[AM05] cubic rubidium hexafluoronickelate(IV) (Rb2NiF6) (space group Fm-3m): cell volume (Z = 4) = 634.1 Å³, volume per atom = 17.61 Å³
[revPBE] monoclinic Sm2Mn3Sb4S12 (space group C2/m): volume of the conventional unit cell = 971.0 Å³, number of formula units Z = 2
[HSE06] trigonal GaAl3SbAs3 (space group P3m1): unit-cell volume = 195.8 Å³, number of formula units Z = 1
[HSE06+D3] orthorhombic Pb2(VO)3(SeO3)5 (space group Pnma): unit cell volume = 1597 Å³, number of formula units Z = 4, volume per atom = 14.26 Å³
[r²SCAN] tetragonal bismuth oxytelluride (Bi2O2Te) (space group I4/mmm): unit cell volume (Z = 2) = 203.9 Å³
[SevenNet-l3i5 (machine-learned potential)] YFePdSi2 (space group I-4m2): volume of the unit cell (Z = 2) = 160.3 Å³
[r²SCAN] tetragonal Ti2TaGe2 (space group P4/mbm): unit cell volume = 160.1 Å³, number of formula units Z = 2
[HSE06] HgZn5S4Te2 (space group Cm): volume of the conventional unit cell (Z = 2) = 570.3 Å³
[r²SCAN] HfPdZn2 (space group P4/mmm): cell volume V = 64.92 Å³, number of formula units Z = 1, volume per atom = 16.23 Å³
[r2SCAN+rVV10] Y3Zn11 (space group Immm): unit-cell volume (28 atoms) = 481.0 Å³
[PBE] hexagonal Ge3Sn3N8 (space group P-6): unit-cell volume = 205.7 Å³, number of formula units Z = 1
[r²SCAN] triclinic FeRu4Ir7 (space group P-1): cell volume (12 atoms) = 166.0 Å³
[r²SCAN] rhombohedral Cs2SrBe2F8 (space group R-3m): unit cell volume (hexagonal axes, Z = 3) = 621.5 Å³, volume per atom = 15.94 Å³
[optB88-vdW] cubic HoPt3 (space group Pm-3m): unit cell volume (Z = 1) = 69.44 Å³
[PBE] rock-salt strontium oxide (space group Fm-3m): unit-cell volume = 140.9 Å³, number of formula units Z = 4
[r2SCAN+rVV10] tetragonal Mg3CrN4 (space group I-42m): cell volume V = 190.7 Å³, number of atoms in the cell = 16
[MS-B86bl] monoclinic Ta2W2Ru (space group C2/m): unit cell volume = 160.4 Å³, number of atoms in the cell = 10
[HSE06] inverse Heusler Fe2CoSi (space group F-43m) (remark: doubtful): cell volume V (16 atoms) = 179.4 Å³, volume per atom = 11.21 Å³
[r2SCAN+rVV10] trigonal Cs3BiO (space group P3_1): volume of the unit cell = 1794 Å³, number of formula units Z = 9, volume per atom = 39.86 Å³
[r²SCAN] cubic Sr4Ga4Al3Ge16 (space group P-43n): unit cell volume (Z = 2) = 1237 Å³
[PBEsol] triclinic Pd3Au3Cu3In2Sn (space group P-1): volume of the unit cell = 189.1 Å³, number of formula units Z = 1, volume per atom = 15.76 Å³
[r²SCAN] tetragonal Rh40Be19Si21 (space group P4/mmm): unit cell volume (Z = 1) = 928.0 Å³
[PET-OMAD-S (machine-learned potential)] V3AsN (space group Cmcm): cell volume V (Z = 4) = 231.9 Å³, volume per atom = 11.59 Å³
[r²SCAN] Ti2InC (space group P63/mmc): unit cell volume (Z = 2) = 120.1 Å³, volume per atom = 15.01 Å³
[r²SCAN] rock-salt lead telluride (space group Fm-3m): unit cell volume = 279.1 Å³, number of formula units Z = 4, volume per atom = 34.89 Å³
[r²SCAN] monoclinic LiY5S6 (space group C2/m): cell volume (24 atoms) = 498.0 Å³, volume per atom = 20.75 Å³
[PBE] hexagonal HfTiSbP (space group P6_3mc): cell volume = 155.5 Å³, number of formula units Z = 2
[r²SCAN] Y2Be2SiO7 (space group P-421m): volume of the conventional unit cell (24 atoms) = 252.7 Å³
[PET-OMat-S (machine-learned potential)] orthorhombic CoNiPd4 (space group Amm2): unit cell volume (Z = 2) = 168.5 Å³, volume per atom = 14.05 Å³
[PBEsol] monoclinic CaPtGe (space group P2_1/c): cell volume (12 atoms) = 242.0 Å³, volume per atom = 20.17 Å³
[SevenNet-0 (machine-learned potential)] rhombohedral TiV5C3 (space group R3): volume of the unit cell (hexagonal axes, Z = 3) = 306.3 Å³, volume per atom = 11.35 Å³
[r²SCAN] tetragonal RuCu2Al3 (space group P4/mmm): unit cell volume (Z = 1) = 78.48 Å³, volume per atom = 13.08 Å³